Simulation summary

[r2SCAN+rVV10 shifted to the HSE06 gap] γ-NaAsSe2: calculated E_onset − Eg = 0.20 eV, direct absorption onset at α = 10 μm⁻¹ = 2.47 eV, α_direct at λ = 589 nm = 2.6 per μm, photovoltaic efficiency limit of a 0.5 μm film from direct optical transitions = 21.4 %
[r2SCAN] Gd2In [P63/mmc]: closest Gd–In contact distance = 3.14 Å, shortest Gd–Gd distance = 3.38 Å
[r2SCAN] Ge1 S4 Sr2 [Ama2]: crystal density = 3.44 g/cm3, energy above the convex hull of competing phases = -45 meV atom⁻¹, cohesive energy Ec = 4.39 eV per atom; vs measured: Ge1 S4 Sr2 (monoclinic, P21/m): density = 3.51 g/cm³
[r2SCAN] V2W3Cr4 [P-3m1]: d(log moment)/d(log volume) = 11.5, bulk modulus B = 190 GPa
[PBEsol] BaCa4Cd [P4/mmm], -1.5% biaxial strain in the (001) plane (remark: doubtful): ΔE vs. the undeformed cell = 1.801 meV atom⁻¹
[r2SCAN] Ce1 Co1 Os1 [Imma]: Fermi-level DOS projected onto Ce 5d orbitals (per eV per Ce atom) = 0.50, Fermi-level DOS projected onto Ce 4f orbitals (per eV per Ce atom) = 1.51, Fermi-level DOS projected onto Co 3d orbitals (per eV per Co atom) = 0.46, Fermi-level DOS projected onto Os 5d orbitals (per eV per Os atom) = 0.44
[r2SCAN+rVV10] Fm-3m LaP(100) on P-62m CaAgAs(10-10): work per unit area to separate the interface into two free surfaces = 1.19 J/m^2, closest atomic contact across the interface = 2.60 Å, dipole potential step across the interface = -0.675 eV
[r2SCAN] Ga1 Hf2 N1 [R3m]: hafnium 5d occupation number per atom = 2.7, centre of gravity of the occupied Hf 5d states with respect to the Fermi energy = -3.04 eV, gallium 4s occupation number per atom = 1.1, centre of gravity of the occupied Ga 4s states with respect to the Fermi energy = -6.31 eV, gallium 4p occupation number per atom = 2.2, centre of gravity of the occupied Ga 4p states with respect to the Fermi energy = -2.71 eV
[r2SCAN] Li3 S8 Tm3 Zr1 [R-3m] (remark: 4f levels left out): energy above the hull (EAH) = 1 meV atom⁻¹, crystal density = 4.67 g/cm3
[r2SCAN + spin-orbit coupling] P2 Zr1 [Pnma] (remark: The undoped crystal's own electrons and holes change the coefficient by 10 μV/K or more up to 10²¹ per cm³ at 300 K, up to 10²¹ at 600 K and up to 10²¹ at 900 K, and the second set's often at heavier doping and lower temperature too. Those values, of which some even have their sign reversed, hang on the overlap, and on giving electrons and holes the same relaxation time. r2SCAN can close a real gap. HSE06 gives these bands no gap): intrinsic S at 900 K = -14 μV K⁻¹
[r2SCAN+U] Ca1 Cs4 F12 Ni3 [R-3m], at a temperature of 300 K: median phonon mean free path for heat conduction = 18 nm, median group speed of heat-conducting phonon modes = 2.0 km/s, median phonon lifetime (heat-carrying modes) = 8.5 ps
[HSE06 + spin-orbit coupling] β-TeO2 [Pbca], electrons: peak relaxation-time-normalized power factor at room temperature = 7.0 ×10¹⁰ W/(m K² s), peak relaxation-time-normalized power factor at 600 K = 19 ×10¹⁰ W/(m K² s), peak relaxation-time-normalized power factor at 900 K = 33 ×10¹⁰ W/(m K² s)
[r2SCAN+U] Sr2UPuO6 [P21/c]: calculated band gap Eg = 0.70 eV
[AMSET without the carriers' screening of phonons (r2SCAN's bands fitted to HSE06's, with spin-orbit coupling)] Pt1 Sn1 Te1 [P2_13]: n-type Seebeck coefficient S (10¹⁹ cm⁻³, 600 K, AMSET) = -85 μV K⁻¹, inverse electron lifetime due to polar phonons in the impurity-free crystal at 600 K = 26.4 per ps, polar optical phonon (POP) fraction of intrinsic electron scattering at 600 K = 92 %, electrical conductivity at an electron concentration of 10¹⁹ cm⁻³ and 600 K (AMSET) = 228 S/cm
[r2SCAN+rVV10] F5 K1 N1 [C2/m]: C11 = 29.2 GPa, C12 = 17.3 GPa, C13 = 3.3 GPa, C22 = 38.7 GPa, C23 = 7.2 GPa, C33 = 17.0 GPa
[PBE0] Ga1 In1 O4 Zn1 [P2/m], W dopant on an In site next to a vacancy on the Ga sublattice, alloy with ordered site occupancy (remark: W_In–v_Ga can rearrange into a lower defect; W_In(+3) may not be converged; v_Ga(-1) can rearrange into a lower defect; v_Ga can rearrange into a lower defect): association energy (energy released on pairing) for (W_In-V_Ga)^{2+} from W_In^{3+} + V_Ga^{-} = 1.62 eV